Calculated properties

Te (space group No. 148), hole self-trapping
functional: r²SCAN+rVV10
remark: no self-trapped carrier was found
energy gain upon self-trapping: 0.00 eV

MgLa2Zn3Al4 (space group P-4m2)
functional: HSE
heat of formation: -0.43 eV atom⁻¹

CoPtO2 (space group R-3m), at 600 K
functional: r²SCAN+U
remark: metallic, and in good metals electrons carry most of the heat; by r2SCAN, their part is 190 W/(m K) at 300 K; the lattice part leaves out scattering by electrons, so may be too high
lattice thermal conductivity (κl) along [100]: 52 W/mK
κ_lat (b axis): 52 W/mK
lattice thermal conductivity κl in the c direction: 54 W/mK

amorphous In17Sb9S74
functional: r²SCAN+rVV10
mass density: 3.494 g/cm3
average bond length: 2.448 Å
formation energy: -0.249 eV atom⁻¹

La40O60 glass, substitutional Ru impurity at the La site
functional: HSE
remark: this method missed its lab check; a learned potential made the glass
standard deviation over sites of the vertical charge transition level above the VBM, charge -1 to 0: 0.19 eV

AuAg4 (space group No. 139)
functional: r²SCAN
cell length a: 2.882 Å
lattice constant c: 20.83 Å
ρ: 12.06 g/cm3
mean nearest-neighbor separation: 2.882 Å
minimum nearest-neighbour distance: 2.882 Å

CuAuIn2S4 (space group No. 42)
functional: HSE
high-frequency dielectric constant: 6.59
index of refraction (n): 2.57
optical birefringence: 0.210
electronic zero-frequency reflectivity R(0): 0.193
αe: 28.4 Å³ per formula unit

Mg4TeSe2S (space group No. 115)
functional: r²SCAN+rVV10 shifted to the HSE06 gap
long-wavelength limit of the optical refractive index n∞: 2.13
high-frequency dielectric constant: 4.54
real refractive index (589 nm): 2.22
birefringence Δn at long wavelengths: 0.015
birefringence value (Δn) at λ = 589 nm: 0.019
V-number: 17

KMg2GaO4 (space group No. 121)
functional: GGA-PBEsol
elastic stiffness coefficient c33: 75.31 GPa
elastic stiffness coefficient c44: 50.26 GPa
Hill-averaged Poisson ratio: 0.321
longitudinal acoustic velocity (polycrystalline average): 6.266 km/s
transverse elastic wave velocity in the polycrystal: 3.218 km/s
ΘD (elastic): 455.8 K

Sr2MnReO6 (space group P21/c), (010) surface, ending in O over O
functional: r²SCAN
surface energy γ: 0.91 J m⁻²

Mg2TeSe (space group No. 115)
functional: diffusion Monte Carlo on cohesion (with LDA's fixed nodes)
cohesive energy E_coh from diffusion quantum Monte Carlo: 3.30 eV atom⁻¹

RhPd2AuIn4 (space group No. 166)
functional: r²SCAN
ε2 at 0.5 eV excluding the intraband (Drude) term: 38
ε2 at 0.75 eV excluding the intraband (Drude) term: 16
ε2 at 1 eV excluding the intraband (Drude) term: 19
ε2 at 1.25 eV excluding the intraband (Drude) term: 17
ε2 at 1.5 eV excluding the intraband (Drude) term: 13
ε2 at 2 eV excluding the intraband (Drude) term: 11